DFT results

r2SCAN gives NbZn3Al3 (R-3m) an interband ε2 (3 eV) of 18 and an interband ε2 (5 eV) of 12.

r2SCAN gives Ga4Al2Sn (P-1) a width of hyperbolic range of 0.00 eV and a mean interband ε2 from 800 to 2500 nm of 109.

r2SCAN gives ScSbO4 (Cmmm) (at 300 K) a lattice thermal conductivity within one 100 nm grain (a) of 15 W/(m K), a lattice thermal conductivity within one 100 nm grain (b) of 11 W/(m K) and a lattice thermal conductivity within one 100 nm grain (c) of 31 W/(m K).

r2SCAN gives AgMoSbO6 (P-31c) a volume of 13.2 Å³/atom.

SevenNet-0 (machine-learned potential) gives ZrTi3N2S2 (P3m1) a lowest optical phonon at the zone centre (negative if imaginary) of 103.4 cm⁻¹.

PBEsol gives WC (Cmcm) a density of 14.79 g/cm³, a mean distance to the nearest neighbour of 2.124 Å, a lattice constant a of 3.017 Å, a lattice constant b of 9.808 Å, a lattice constant c of 2.973 Å and a mean distance from the C site to its 2 nearest neighbours of 2.124 Å. Experimentally, WC (P-6m2) has a density of 15.8 g/cm³ (ceramic, sintered).

r2SCAN+rVV10 gives Ag2HgGeSe3S (Cm) a density of 6.30 g/cm³, an energy above competing phases of 24 meV/atom and a cohesive energy of 3.02 eV/atom.

r2SCAN shifted to the HSE06 gap gives Na2MnH9 (P-62m) an onset of direct absorption at 1 per μm of 5.57 eV, a calculated onset above band gap of 0.32 eV, an onset of direct absorption at 10 per μm of 5.92 eV, a direct absorption at 589 nm of 0.00 per μm and an efficiency of an ideal solar cell 0.5 μm thick by direct absorption of 0.0 %.

r2SCAN shifted to the HSE06 gap gives Na2PbPuF8 (Pmmm) a calculated onset above band gap of 0.41 eV, an onset of direct absorption at 10 per μm of 6.67 eV, a direct absorption at 589 nm of 0.00 per μm and an efficiency of an ideal solar cell 0.5 μm thick by direct absorption of 9.4 %.

r2SCAN+rVV10 gives KCaAs (P4/nmm) a net magnetic moment of 0.00 μB/atom.

r2SCAN predicts that LiBa2AgO4 (P4/mmm) has a mean electron effective mass of 1.10 m_e.

PBEsol predicts that Ti6O (P-31m) (uniaxially strained by +1.2% along [0001]) has a lowest optical phonon at the zone centre (negative if imaginary) of 142.4 cm⁻¹.

r2SCAN gives Sc5TiAl4 (P4/mmm) a mean Bader charge (Sc) of 1.25 e, a mean Bader charge (Ti) of -0.79 e and a mean Bader charge (Al) of -1.37 e.

r2SCAN+rVV10 predicts that the (110) face of BaAu2Se2 (I4_1/amd) (top layer a half-occupied layer of Au, then BaSe2) has an outer atoms move out from slab middle (Au) of -0.58 Å.

r2SCAN+rVV10 predicts that Pnma Pt2Ge3(100) on Pmc21 ScAlN2(100) [wurtzite (11-20)] has a shortest distance across of 2.06 Å and an interface dipole of 2.10 eV.

r2SCAN+U+rVV10 predicts that TlFeScCl6 (C2) has a net magnetic moment of 0.00 μB/atom.

r2SCAN-L gives the (11-20) face of CuGeAsS (R3m) (thickness t = 9.6 Å) a surface electron affinity of 4.66 eV.

r2SCAN predicts that a neutral Zn vacancy in chalcopyrite ZnGeP2 (I-42d) (Zn-rich) has a unrelaxed formation energy of 3.57 eV and a change of net moment of 0.0 μB.

r2SCAN+rVV10 predicts that Ge3Te2Se (P3m1) has an electron mass (in the ab plane) of 0.33 m_e and an electron mass (along c) of 0.10 m_e.

r2SCAN with HSE06 band edges predicts that nitrogen on the oxygen site in Ba4AgAuO6 (Cmcm) (8e site at (0.15, 0, 0), most favorable growth conditions for the defect) has a formation energy with Fermi level at valence band top (charge +2) of 3.32 eV, a formation energy with Fermi level at valence band top (charge +1) of 3.70 eV, a formation energy with Fermi level at valence band top (charge 0) of 4.24 eV and a formation energy with Fermi level at valence band top (charge -1) of 5.71 eV.

PBEsol predicts that Zr6NbBi (Amm2) has a density of states within about 0.4 eV of the Fermi level of 1.224 states/eV per atom, a shear modulus (Hill average) of 25.36 GPa, a Young's modulus (Hill average) of 70.38 GPa, a highest zone-centre vibration of the computed cell of 199.8 cm⁻¹, a Poisson's ratio (Hill average) of 0.388 and a longitudinal speed of sound in a polycrystal of 4.125 km/s.

PBEsol predicts that Rh3Mg2In (P4/mmm) has an elastic constant C33 of 216.6 GPa, an elastic constant C44 of 86.84 GPa, a Drude plasma energy (mean over directions) of 5.763 eV, a Drude plasma energy (in the basal plane) of 5.974 eV, a Drude plasma energy (along c) of 5.315 eV and a resistivity times mean free path, ρλ (mean over directions) of 10.52 10⁻¹⁶ Ω m².

PBEsol+SOC gives RhCo3Ag3Pt (P-4m2) a density of states within about 0.2 eV of the Fermi level of 1.139 states/eV per atom, a largest spin moment on one atom of 1.917 μB and a largest orbital moment on one atom, in size of 0.106 μB.

r2SCAN gives Li3Tl3PtO8 (R-3m) a calculated least direct gap with spin-orbit coupling of 1.09 eV.

HSE06 gives Al2GeSiTe2 (R3m) a least vertical distance from the electrons' band to the next, near its edge, in HSE06, up to 5 eV of 0.23 eV.

HSE06 with spin–orbit coupling gives Sc4OsCl4 (C2/c) a undoped Seebeck coefficient (best conducting, 600 K) of 850 μV/K, a undoped Seebeck coefficient (best conducting, 900 K) of 632 μV/K, a undoped Seebeck coefficient (second, 600 K) of -1088 μV/K, a undoped Seebeck coefficient (second, 900 K) of -796 μV/K, a undoped Seebeck coefficient (third, 600 K) of -1089 μV/K and a undoped Seebeck coefficient (third, 900 K) of -778 μV/K.

r2SCAN+rVV10 gives ScBr3 (R-3) (at 300 kelvin) a median speed (heat carriers along the best direction) of 1.3 km/s and a median lifetime (heat carriers along the best direction) of 9.0 ps.

r2SCAN predicts that HfCoPd2 (P4/mmm) has an electrons per atom (filled shells, Hf 5d) of 2.9, a band centre from the Fermi level (filled shells, Hf 5d) of -3.28 eV, an electrons per atom (filled shells, Co 3d) of 7.8, a band centre from the Fermi level (filled shells, Co 3d) of -1.90 eV, an electrons per atom (filled shells, Pd 4d) of 9.2 and a band centre from the Fermi level (filled shells, Pd 4d) of -3.92 eV.

r2SCAN predicts that Sr2MgPt3Ge4 (P-4m2) has a permittivity at 633 nm (ε1) of -7.2 and a permittivity at 633 nm (ε2) of 12.

HSE06 gives zinc on the tin site neighboring aluminum on the tin site in rutile SnO2 (remark: the host may rearrange around Al_Sn–Zn_Sn(0); shallow levels aren't counted) a highest stable charge of 0 e.

r2SCAN+rVV10 with HSE06 band edges predicts that interstitial tellurium in Zn3BeTe4 (P-43m) has an emission width at 300 K (hole capture at charge -2) of 0.42 eV.

PBEsol gives Pb2SnHg2Se5 (I4mm) a formation energy of -0.32 eV/atom.